Simulation summary

Crystal; Space group; System; Method; 50% quantile of the κL-weighted phonon frequency distribution [cm⁻¹]; 90% quantile of the κL-weighted phonon frequency distribution [cm⁻¹]
MgSn2O5; No. 63; at 300 K; r2SCAN; 56; 173